* Ta3IrB3 (Cmcm): DFT-PBE net magnetisation 0.00 μB per formula unit
* LiReSbBi (I4/mmm, no. 139): DFT-PBEsol (remark: doubtful) total magnetic moment 0.15 μB/formula unit
* manganese(II) arsenate (Mn$_3$(AsO$_4$)$_2$) (P2$_1$/c, no. 14): DFT-HSE06 (remark: the magnetic order is undecided) total spin moment 5.00 μB/formula unit
* HgNp$_2$I$_6$ (mercury neptunium iodide) (P$\bar{3}$1m, no. 162): r²SCAN+rVV10 magnetic moment 0.00 μB per formula unit
* V$_2$SSe$_3$ (Pmm2, no. 25): rVV10 (remark: another spin order may be lower) total magnetic moment per formula unit 1.81 μB
* Al$_2$Sr$_3$O$_5$Te (P2$_1$3, no. 198): DFT-r2SCAN net moment 0.00 μB/formula unit
* Mg4Co2GeO8 (I4/mmm): r²SCAN+U magnetic moment 0.00 μB/formula unit
* Pt$_3$Ir$_4$Hf$_4$Sc$_3$Sb$_7$ (Imm2, no. 44): DFT-r2SCAN total magnetic moment 0.00 μB/formula unit
* D022 titanium trialuminide: DFT-PBE total magnetic moment per formula unit 0.00 μB
* Mn$_3$CAs (P$\bar{4}$m2, no. 115): DFT-r2SCAN total magnetic moment 0.00 μB/formula unit
* intermetallic MnCo$_2$Al (Pm$\bar{3}$m, no. 221): DFT-r2SCAN (remark: another spin order may be lower) total spin moment per formula unit 4.63 μB
* intermetallic Hf$_4$Rh$_5$Ir (C2/m, no. 12): DFT-r2SCAN magnetic moment 0.00 μB/formula unit
* FeCo2Pt (P4/mmm): PBEsol+SOC magnetic moment 6.28 μB/formula unit
* KPd$_4$P (potassium palladium phosphide) (P4/mmm, no. 123): DFT-r2SCAN net magnetisation 0.00 μB per formula unit
* AgTlCrO$_3$ (silver thallium chromium oxide) (Pnma, no. 62): DFT-r2SCAN (remark: another spin order may be lower) magnetic moment 2.50 μB per formula unit
* Ni3OF5 (P21): r²SCAN+U total spin moment 0.00 μB per formula unit
* Co$_2$GaGe$_2$ (cobalt gallium germanide) (P$\bar{3}$m1, no. 164): DFT-r2SCAN net moment 0.00 μB/formula unit
* Lu$_2$Zn$_2$O$_5$ (lutetium zinc oxide) (C2/c, no. 15): DFT-r2SCAN magnetic moment per formula unit 0.00 μB
* Mo$_2$CoGe (molybdenum cobalt germanide) (F$\bar{4}$3m, no. 216): DFT-PBEsol (remark: another spin order may be lower) net magnetic moment 0.86 μB/formula unit
* beta-silver orthovanadate: r²SCAN+rVV10 net moment per formula unit 0.00 μB
* Ba$_2$FeWO$_6$ (barium iron tungsten oxide) (Fm$\bar{3}$m, no. 225): DFT-PBEsol magnetic moment 4.0 μB/formula unit
* ScRhGe (scandium rhodium germanide) (Pnma, no. 62): r²SCAN+rVV10 net magnetic moment 0.00 μB per formula unit
* In6Se7 (P21/m): r²SCAN+rVV10 net magnetic moment 0.00 μB/formula unit
* intermetallic WNi$_3$ (Pmmn, no. 59): r²SCAN+rVV10 magnetic moment 0.00 μB per formula unit
* Cs$_3$BiTe$_3$ (cesium bismuth telluride) (P2$_1$3, no. 198): r²SCAN+rVV10 total magnetic moment per formula unit 0.00 μB
* MnTaSe3 (P21/m): DFT-HSE06 magnetic moment 0.00 μB/formula unit
* Mn2Fe7 (P-3m1): DFT-r2SCAN magnetic moment 26.2 μB per formula unit
* CoIrAl2 (P4/mmm): DFT-PBE magnetic moment per formula unit 0.28 μB
* AlBr$_2$F (Cmc2$_1$, no. 36): DFT-r2SCAN total magnetic moment 0.00 μB per formula unit
* VAl$_2$BO$_6$ (Pnma, no. 62): r²SCAN+U magnetic moment 0.00 μB per formula unit
* intermetallic Dy$_2$Cu$_2$Sn (Cmmm, no. 65): DFT-r2SCAN (remark: 4f moments left out) magnetic moment 0.00 μB per formula unit
* TcO3Cl (R3m): r²SCAN+rVV10 total spin moment per formula unit 0.00 μB